Computed values

Crystal & System & Functional & Displacement of surface oxygen atoms away from the middle of the slab [Å] & Displacement of surface calcium atoms away from the middle of the slab [Å] \\
\hline
(100)-oriented β-CaB4O7 surface & terminated by a half layer of CaO, with B beneath & r2SCAN & 0.16 & -0.18 \\